DFT results

Within r²SCAN, AgZn6Al5 (C2/m) is found to have a unit cell volume (Z = 2) of 369.1 Å³ and a volume per atom of 15.38 Å³. sulvanite-type Cu3TaSe4 (P-43m) was studied in rSCAN, where its unit cell volume equals 182.6 Å³, its number of atoms in the cell equals 8 and its volume per atom equals 22.83 Å³. Bi2FeO5 (P1) was studied in r2SCAN+U+rVV10, where its unit cell volume equals 627.8 Å³ and its number of atoms in the cell equals 48. zinc-blende InAs (F-43m) was studied in r2SCAN+D3(BJ), where its unit cell volume equals 224.7 Å³, its number of formula units Z equals 4 and its volume per atom equals 28.09 Å³. Within SOGGA, MnVB6 (Cm) is found to have a unit cell volume (Z = 2) of 117.4 Å³. Nb2CN (C2/m) was studied in GGA-PBE, where its unit cell volume equals 266.4 Å³ and its number of formula units Z equals 6. Within GGA-PBE, V2Fe21B6 (Fm-3m) is found to have a unit cell volume of 1179 Å³, a number of atoms in the cell of 116 and a volume per atom of 10.16 Å³. Within PET-OMat-S (machine-learned potential), Mn2Co3Ni3 (P-4m2) is found to have a unit cell volume (Z = 1) of 89.02 Å³ and a volume per atom of 11.13 Å³. Within GGA-PBE, Na2CuBiF6 (P4/mmm) is found to have a unit cell volume of 183.8 Å³ and a number of formula units Z of 1. Within GGA-PBE, LaY2LuO6 (Cm) is found to have a unit cell volume (Z = 2) of 285.3 Å³ and a volume per atom of 14.26 Å³. Within SevenNet-0 (machine-learned potential), GaN is found to have a unit cell volume (4 atoms) of 46.99 Å³. ScNbO4 (Pnc2) was studied in MACE-MPA-0 (machine-learned potential), where its unit cell volume equals 145.6 Å³, its number of atoms in the cell equals 12 and its volume per atom equals 12.14 Å³. Within r²SCAN, GaAl5N4P2 (P3m1) is found to have a unit cell volume of 159.4 Å³ and a number of formula units Z of 1. cubic Ag2MoO4 was studied in MS2, where its unit cell volume (Z = 8) equals 800.2 Å³. Pd5Tl3 (Pmma) was studied in r²SCAN, where its unit cell volume equals 591.4 Å³, its number of formula units Z equals 4 and its volume per atom equals 18.48 Å³. Ruddlesden–Popper Sr3V2O7 was studied in r²SCAN, where its unit cell volume (Z = 2) equals 297.1 Å³ and its volume per atom equals 12.38 Å³.